First-principles data

Crystal  Space group  Functional  Energy above hull [meV/atom]  Cohesive energy [eV/atom]  States at Fermi level [per eV per atom]  Unenhanced Sommerfeld coefficient [mJ/(mol K²)]  Density [g/cm³]  Formation energy with spin-orbit coupling [eV/atom]
PaS3  P2_1/m  r²SCAN+rVV10  4  5.57  0.22  2.04  5.87  -1.561
BaMgIn2Sn  Imm2  DFT-r2SCAN  43  2.86  0.26  3.05  5.66  -0.507
Sn5As4S  I4/mmm  DFT-r2SCAN  52  3.18  0.39  9.2  6.44  -0.101
PtZnGa  P4_2/mmc  DFT-r2SCAN  32  3.87  0.37  2.58  10.6  -0.519